Simulation summary

| Crystal | Symmetry | Method | Result |
|---|---|---|---|
| cubic InTa₄Se₈ | No. 216 | r2SCAN meta-GGA | ΔE_hull 22 meV atom⁻¹; cohesive energy 5.06 eV atom⁻¹; electronic density of states at the Fermi level N(EF) 0.57 per eV per atom; band-structure Sommerfeld coefficient γ_band 17.4 mJ/(mol K²); mass density 8.25 g cm⁻³; formation energy E_f calculated with spin–orbit coupling (SOC) -0.872 eV atom⁻¹ |
| tetragonal SrLa₂MgIr | No. 123 | r2SCAN meta-GGA | ΔE_hull 90 meV atom⁻¹; cohesive energy 4.05 eV atom⁻¹; electronic density of states at the Fermi level N(EF) 0.52 per eV per atom; band-structure Sommerfeld coefficient γ_band 6.15 mJ/(mol K²); mass density 5.66 g cm⁻³; formation energy E_f calculated with spin–orbit coupling (SOC) -0.338 eV atom⁻¹ |
| orthorhombic LaWFe₁₁ | No. 44 | r2SCAN meta-GGA | ΔE_hull 117 meV atom⁻¹; cohesive energy 4.75 eV atom⁻¹; electronic density of states at the Fermi level N(EF) 0.64 per eV per atom; band-structure Sommerfeld coefficient γ_band 19.6 mJ/(mol K²); mass density 8.65 g cm⁻³; formation energy E_f calculated with spin–orbit coupling (SOC) 0.118 eV atom⁻¹ |
| orthorhombic CaLaGe₃ | No. 63 | r2SCAN meta-GGA | ΔE_hull 46 meV atom⁻¹; cohesive energy 4.25 eV atom⁻¹; electronic density of states at the Fermi level N(EF) 0.37 per eV per atom; band-structure Sommerfeld coefficient γ_band 4.35 mJ/(mol K²); mass density 5.40 g cm⁻³ |
| Ba8AuZn2 | C2/m | r2SCAN meta-GGA | ΔE_hull 60 meV atom⁻¹; cohesive energy 2.24 eV atom⁻¹; electronic density of states at the Fermi level N(EF) 1.02 per eV per atom; band-structure Sommerfeld coefficient γ_band 26.5 mJ/(mol K²); mass density 4.89 g cm⁻³; formation energy E_f calculated with spin–orbit coupling (SOC) -0.180 eV atom⁻¹ |
| UNpNiOs | F-43m | r2SCAN meta-GGA | ΔE_hull 0.0 meV atom⁻¹; cohesive energy 5.93 eV atom⁻¹; electronic density of states at the Fermi level N(EF) 0.66 per eV per atom; band-structure Sommerfeld coefficient γ_band 6.28 mJ/(mol K²); mass density 18.64 g cm⁻³; formation energy E_f calculated with spin–orbit coupling (SOC) -0.287 eV atom⁻¹ |
| Ba8Ag2P | C2/m | r2SCAN meta-GGA | ΔE_hull 26 meV atom⁻¹; cohesive energy 2.66 eV atom⁻¹; electronic density of states at the Fermi level N(EF) 0.70 per eV per atom; band-structure Sommerfeld coefficient γ_band 18.0 mJ/(mol K²); mass density 3.91 g cm⁻³ |
| rhombohedral BaSr₄Al₉ | No. 166 | r2SCAN meta-GGA | ΔE_hull 0.0 meV atom⁻¹; cohesive energy 3.27 eV atom⁻¹; electronic density of states at the Fermi level N(EF) 0.42 per eV per atom; band-structure Sommerfeld coefficient γ_band 13.7 mJ/(mol K²); mass density 3.37 g cm⁻³ |
| orthorhombic ordered Ba₀.₅Ca₀.₅Mg₅ | No. 47 | r2SCAN meta-GGA | ΔE_hull 44 meV atom⁻¹; cohesive energy 1.81 eV atom⁻¹; electronic density of states at the Fermi level N(EF) 0.58 per eV per atom; band-structure Sommerfeld coefficient γ_band 8.16 mJ/(mol K²); mass density 2.08 g cm⁻³ |
| MgTi2In2 | P4/mbm | r2SCAN meta-GGA | ΔE_hull 167 meV atom⁻¹; cohesive energy 3.22 eV atom⁻¹; electronic density of states at the Fermi level N(EF) 0.57 per eV per atom; band-structure Sommerfeld coefficient γ_band 6.70 mJ/(mol K²); mass density 5.58 g cm⁻³ |
| triclinic LaNiCu₂ | No. 2 | r2SCAN meta-GGA | ΔE_hull 21 meV atom⁻¹; cohesive energy 4.28 eV atom⁻¹; electronic density of states at the Fermi level N(EF) 0.52 per eV per atom; band-structure Sommerfeld coefficient γ_band 4.88 mJ/(mol K²); mass density 7.91 g cm⁻³ |
| Sr2YPdO6 | Fm-3m | r2SCAN meta-GGA | ΔE_hull 89 meV atom⁻¹; cohesive energy 5.22 eV atom⁻¹; electronic density of states at the Fermi level N(EF) 0.44 per eV per atom; band-structure Sommerfeld coefficient γ_band 10.4 mJ/(mol K²); mass density 5.60 g cm⁻³ |
| tetragonal Zr₆TiPd | No. 139 | r2SCAN meta-GGA | ΔE_hull 76 meV atom⁻¹; cohesive energy 5.47 eV atom⁻¹; electronic density of states at the Fermi level N(EF) 0.97 per eV per atom; band-structure Sommerfeld coefficient γ_band 18.24 mJ/(mol K²); mass density 6.82 g cm⁻³ |
| MgRhPt2 | P4/mmm | r2SCAN meta-GGA | ΔE_hull 27 meV atom⁻¹; cohesive energy 5.14 eV atom⁻¹; electronic density of states at the Fermi level N(EF) 0.67 per eV per atom; band-structure Sommerfeld coefficient γ_band 6.32 mJ/(mol K²); mass density 14.47 g cm⁻³; formation energy E_f calculated with spin–orbit coupling (SOC) -0.499 eV atom⁻¹ |
| Y2Ir5B2 | R-3m | r2SCAN meta-GGA | ΔE_hull 0.0 meV atom⁻¹; cohesive energy 7.06 eV atom⁻¹; electronic density of states at the Fermi level N(EF) 0.34 per eV per atom; band-structure Sommerfeld coefficient γ_band 7.29 mJ/(mol K²); mass density 14.31 g cm⁻³; formation energy E_f calculated with spin–orbit coupling (SOC) -0.806 eV atom⁻¹ |
| tetragonal Sr₄CuRu₃O₁₂ | No. 139 | r2SCAN+U | ΔE_hull 34 meV atom⁻¹; electronic density of states at the Fermi level N(EF) 0.06 per eV per atom; band-structure Sommerfeld coefficient γ_band 2.8 mJ/(mol K²); mass density 6.18 g cm⁻³ |